crystal & space group & method & result \\
\hline
Ba$_3$Tl$_4$Sb$_4$ & Immm & r²SCAN+rVV10 & DOS(E$_F$) (with SOC) 0.18 per eV per atom \\
Ni4IrCu3 & P2/c & r2SCAN & DOS(E$_F$) (with SOC) 0.86 per eV per atom; E$_{coh}$ (SOC) 4.48 eV atom⁻¹ \\
PuRuB$_4$ & Pbam & r2SCAN & DOS(E$_F$) (with SOC) 0.41 per eV per atom \\
BaCd2Sb2 & P-3m1 & r²SCAN+rVV10 & DOS(E$_F$) (with SOC) 0.003 per eV per atom \\
Tl$_5$V$_3$Cl$_{12}$ & P$\bar{6}$2m & r²SCAN+U+rVV10 & DOS(E$_F$) (with SOC) 0.24 per eV per atom \\
Zr$_3$TaCo$_8$ & R3m & r2SCAN & DOS(E$_F$) (with SOC) 0.71 per eV per atom; E$_{coh}$ (SOC) 5.27 eV atom⁻¹ \\
Sc$_3$IrGe$_3$ & Pnma & r2SCAN & DOS(E$_F$) (with SOC) 0.45 per eV per atom \\
Y$_5$Au$_2$Te$_2$ & Cmce & r²SCAN+rVV10 & DOS(E$_F$) (with SOC) 0.70 per eV per atom \\
Y$_2$Pt$_3$Al$_9$ & C2/c & r2SCAN & DOS(E$_F$) (with SOC) 0.27 per eV per atom; E$_{coh}$ (SOC) 4.90 eV atom⁻¹ \\
GeSbTe$_3$ & P2$_1$/m & r²SCAN+rVV10 & DOS(E$_F$) (with SOC) 0.50 per eV per atom \\
Y$_6$WBi$_2$ & P$\bar{6}$2m & r²SCAN+rVV10 & DOS(E$_F$) (with SOC) 0.48 per eV per atom \\
Y2RuSnC & P4/mmm & r2SCAN & DOS(E$_F$) (with SOC) 0.44 per eV per atom \\
Hf$_2$MnCoIr$_2$Al$_2$ & P$\bar{4}$m2 & r2SCAN & DOS(E$_F$) (with SOC) 0.31 per eV per atom; E$_{coh}$ (SOC) 5.78 eV atom⁻¹ \\
W$_3$CrB$_3$ & Cmcm & r2SCAN & DOS(E$_F$) (with SOC) 0.37 per eV per atom; E$_{coh}$ (SOC) 6.74 eV atom⁻¹ \\
Ca$_2$AuAl & P2$_1$/m & r2SCAN & DOS(E$_F$) (with SOC) 0.72 per eV per atom \\
Nb4SiSb2 & I4/mcm & r2SCAN & DOS(E$_F$) (with SOC) 0.60 per eV per atom \\